CaGeO3 perovskite in Pnma, #62
functional: r2SCAN
unit cell volume: 207.2 Å³
number of formula units Z: 4

La4W6O23Te in P1, #1
functional: HSE06
unit cell volume: 536.5 Å³
number of atoms in the cell: 34

AlCrMoO6 in P42nm
functional: r2SCAN+U
unit-cell volume: 179.1 Å³
number of formula units Z: 2

HfZrAg in I4mm, #107
functional: PBEsol
volume of the conventional unit cell: 121.2 Å³
number of atoms in the cell: 6

TaNbRu in P3m1, #156
functional: r2SCAN
unit cell volume: 97.74 Å³
number of formula units Z: 2

Ca2(CN2)F2 in C2/m, #12
functional: HSE06
cell volume V: 228.8 Å³
number of formula units Z: 2

Cu2ReCl6 in P321, #150
functional: r2SCAN+rVV10
unit cell volume (27 atoms): 582.7 Å³

ScAlB2N4 in R3m, #160
functional: PET-OMAD-S (machine-learned potential)
unit-cell volume (hexagonal axes, 24 atoms): 212.7 Å³
volume per atom: 8.862 Å³